First-principles data

Formula  Symmetry  Functional  Energy above the convex hull [meV/atom]  Atomization energy per atom [eV/atom]  N(EF) [per eV per atom]  Bare Sommerfeld coefficient [mJ/(mol K²)]  Density ρ [g cm⁻³]  Spin-orbit-corrected formation energy per atom [eV/atom]
Hf3Mn8Ga  P3m1  r²SCAN  60  4.12  0.62  17.4  9.46  -0.142